DFT results

r²SCAN+U predicts that CoTiF<sub>6</sub> (cobalt titanium fluoride) (R-3, No. 148) has a T<sub>N</sub> of 3.7 K, a magnetic ordering temperature in the mean-field approximation of 4.8 K, a Curie-Weiss temperature θ<sub>CW</sub> of -5.9 K, an energy span of the magnon dispersion of 0.93 meV and a max. magnon speed of 0.60 km/s.
MACE-MPA-0+D3(BJ) (machine-learned potential) predicts that Ca<sub>3</sub>Sb<sub>2</sub>S<sub>4</sub>Te<sub>2</sub> (R-3m, No. 166) has a wavenumber of the lowest-lying optical phonon at the Brillouin zone centre (negative if imaginary) of 30.74 cm^-1.
r2SCAN predicts that YAuIn2 (P4/mmm) has a width of the photon-energy range with hyperbolic dispersion of 0.00 eV and a mean imaginary part of the interband dielectric function from 800 to 2500 nm of 32.
r²SCAN+rVV10 predicts that CsNdTe<sub>4</sub> (cesium neodymium telluride) (P4/nbm, No. 125) has a heat of formation of -1.17 eV/atom.
r2SCAN predicts that MgMn<sub>4</sub>GaC<sub>2</sub> (magnesium manganese gallium carbide) (P-6m2, No. 187) has a net magnetization of 0.00 μB/atom.
r²SCAN+rVV10 gives cubic BaSe(100) with a cubic NaBr(100) overlayer a W<sub>sep</sub> of 0.260 J m-2, a shortest interatomic distance across the interface of 3.00 angstrom and a dipole-induced potential shift at the interface of -0.0842 eV.
r2SCAN predicts that Ca4Sn3GeN8 (R-3m) has a 298 K rms displacement ⟨u_c²⟩^(1/2) of calcium atoms of 0.073 angstrom, an rms displacement of Ca perpendicular to c at 298 K of 0.068 angstrom, a 298 K rms displacement ⟨u_c²⟩^(1/2) of tin atoms of 0.058 angstrom, an rms displacement of Sn perpendicular to c at 298 K of 0.056 angstrom, a 298 K rms displacement ⟨u_c²⟩^(1/2) of germanium atoms of 0.079 angstrom and an rms displacement of Ge perpendicular to c at 298 K of 0.079 angstrom.
rev-vdW-DF2 predicts that TiMoS<sub>2</sub>Te<sub>2</sub> (P3m1, No. 156) has an electronic DOS in a window of about ±0.2 eV centered on the Fermi energy of 0.384 states/eV per atom.
r2SCAN gives YVFe10Co (Imm2) an electronic density of states at the Fermi level N(E<sub>F</sub>) of 0.47 per eV per atom.
r2SCAN predicts that the (100) surface of La2Mg4PtAg (Amm2) (ending in half a plane of Mg over LaAg) has an E<sub>vac</sub> − E<sub>F</sub> of 3.36 eV.
HSE06 predicts that CsGdCuS<sub>3</sub> (cesium gadolinium copper sulfide) (Cmcm, No. 63) has a calculated direct gap E<sub>g</sub>^dir of 0.96 eV.
r2SCAN gives Ta<sub>4</sub>Ir<sub>5</sub>Sb<sub>5</sub> (tantalum iridium antimonide) (I-4, No. 82) an electron effective mass in the ab plane of 0.88 m_e and a m<sub>e</sub>*[001] of 0.41 m_e.